First-principles data

| compound | symmetry | case | functional | result |
|---|---|---|---|---|
| RbCdSnBr6 | P-31c, no. 163 | 119Sn Mössbauer spectrum | r2SCAN+rVV10 | chemical isomer shift of tin relative to SnO2 or CaSnO3 2.84 mm/s; Sn Mössbauer ΔEQ 0.02 mm/s; EFG Vzz (Sn) -0.30 ×10²¹ V/m²; (Vxx − Vyy)/Vzz at the Sn site 0.01 |
| Tl2Mn2SnS6 | C2/m, no. 12 | 119Sn Mössbauer spectrum | r2SCAN meta-GGA | chemical isomer shift of tin relative to SnO2 or CaSnO3 1.18 mm/s; Sn Mössbauer ΔEQ 0.31 mm/s; EFG Vzz (Sn) -3.68 ×10²¹ V/m²; (Vxx − Vyy)/Vzz at the Sn site 0.33 |
| LaMgAgSn2 | I-4m2, no. 119 | 119Sn Mössbauer spectrum | r2SCAN meta-GGA | chemical isomer shift of tin relative to SnO2 or CaSnO3 1.85 mm/s; Sn Mössbauer ΔEQ -1.28 mm/s; EFG Vzz (Sn) 14.6 ×10²¹ V/m²; (Vxx − Vyy)/Vzz at the Sn site 0.57 |
| Sn(SeO3)2 (stannic selenite) | P21/c, no. 14 | 119Sn Mössbauer spectrum | r2SCAN meta-GGA | chemical isomer shift of tin relative to SnO2 or CaSnO3 -0.01 mm/s; Sn Mössbauer ΔEQ 0.28 mm/s; EFG Vzz (Sn) -3.18 ×10²¹ V/m²; (Vxx − Vyy)/Vzz at the Sn site 0.59 |
| Sc3Pd12Sn | P4/mmm, no. 123 | 119Sn Mössbauer spectrum | r2SCAN meta-GGA | chemical isomer shift of tin relative to SnO2 or CaSnO3 1.75 mm/s; Sn Mössbauer ΔEQ 0.02 mm/s; EFG Vzz (Sn) -0.26 ×10²¹ V/m²; (Vxx − Vyy)/Vzz at the Sn site 0.00 |
| BaRh2Sn2 | Fddd, no. 70 | 119Sn Mössbauer spectrum | r2SCAN meta-GGA | chemical isomer shift of tin relative to SnO2 or CaSnO3 1.87 mm/s; Sn Mössbauer ΔEQ -1.95 mm/s; EFG Vzz (Sn) 22.8 ×10²¹ V/m²; (Vxx − Vyy)/Vzz at the Sn site 0.46 |
| Tl2PaSn2S6 | C2/m, no. 12 | 119Sn Mössbauer spectrum | r2SCAN+rVV10 | chemical isomer shift of tin relative to SnO2 or CaSnO3 3.26 mm/s; Sn Mössbauer ΔEQ -0.09 mm/s; EFG Vzz (Sn) 1.08 ×10²¹ V/m²; (Vxx − Vyy)/Vzz at the Sn site 0.23 |
| ordered SrSn0.5Ge0.5Te2 | P2/m, no. 10 | 119Sn Mössbauer spectrum | r2SCAN+rVV10 | chemical isomer shift of tin relative to SnO2 or CaSnO3 3.83 mm/s; Sn Mössbauer ΔEQ -0.12 mm/s; EFG Vzz (Sn) 1.50 ×10²¹ V/m²; (Vxx − Vyy)/Vzz at the Sn site 0.02 |
| YAlSn | Cmcm | 119Sn Mössbauer spectrum | r2SCAN meta-GGA | chemical isomer shift of tin relative to SnO2 or CaSnO3 1.86 mm/s; Sn Mössbauer ΔEQ -0.89 mm/s; EFG Vzz (Sn) 10.7 ×10²¹ V/m²; (Vxx − Vyy)/Vzz at the Sn site 0.06 |
| Au4SnGe2 | C2/m, no. 12 | 119Sn Mössbauer spectrum | r2SCAN meta-GGA | chemical isomer shift of tin relative to SnO2 or CaSnO3 2.39 mm/s; Sn Mössbauer ΔEQ 0.19 mm/s; EFG Vzz (Sn) -2.19 ×10²¹ V/m²; (Vxx − Vyy)/Vzz at the Sn site 0.51 |
| ZrSnO4 | I-4m2, no. 119 | 119Sn Mössbauer spectrum | r2SCAN meta-GGA | chemical isomer shift of tin relative to SnO2 or CaSnO3 0.07 mm/s; Sn Mössbauer ΔEQ -0.30 mm/s; EFG Vzz (Sn) 3.67 ×10²¹ V/m²; (Vxx − Vyy)/Vzz at the Sn site 0.00 |
| La3Pt4Sn4 | Immm, no. 71 | 119Sn Mössbauer spectrum | r2SCAN meta-GGA | chemical isomer shift of tin relative to SnO2 or CaSnO3 1.77 mm/s; Sn Mössbauer ΔEQ -0.73 mm/s; EFG Vzz (Sn) 8.69 ×10²¹ V/m²; (Vxx − Vyy)/Vzz at the Sn site 0.33 |
| Hf2Rh9Sn | P4/mmm, no. 123 | 119Sn Mössbauer spectrum | r2SCAN meta-GGA | chemical isomer shift of tin relative to SnO2 or CaSnO3 1.51 mm/s; Sn Mössbauer ΔEQ -0.09 mm/s; EFG Vzz (Sn) 1.12 ×10²¹ V/m²; (Vxx − Vyy)/Vzz at the Sn site 0.00 |
| BaCaZnSn | F-43m, no. 216 | 119Sn Mössbauer spectrum | r2SCAN meta-GGA | chemical isomer shift of tin relative to SnO2 or CaSnO3 2.06 mm/s; Sn Mössbauer ΔEQ 0.00 mm/s |
| AuSnAs2 | C2/m | 119Sn Mössbauer spectrum | r2SCAN meta-GGA | chemical isomer shift of tin relative to SnO2 or CaSnO3 2.74 mm/s; Sn Mössbauer ΔEQ -1.05 mm/s; EFG Vzz (Sn) 11.6 ×10²¹ V/m²; (Vxx − Vyy)/Vzz at the Sn site 0.75 |
| Y2Cu2Sn | Immm, no. 71 | 119Sn Mössbauer spectrum | r2SCAN meta-GGA | chemical isomer shift of tin relative to SnO2 or CaSnO3 1.56 mm/s; Sn Mössbauer ΔEQ -0.07 mm/s; EFG Vzz (Sn) 0.87 ×10²¹ V/m²; (Vxx − Vyy)/Vzz at the Sn site 0.27 |
| ScPdSn2 | P4/mmm, no. 123 | 119Sn Mössbauer spectrum | r2SCAN meta-GGA | chemical isomer shift of tin relative to SnO2 or CaSnO3 2.09 mm/s; Sn Mössbauer ΔEQ -1.43 mm/s; EFG Vzz (Sn) 16.3 ×10²¹ V/m²; (Vxx − Vyy)/Vzz at the Sn site 0.58 |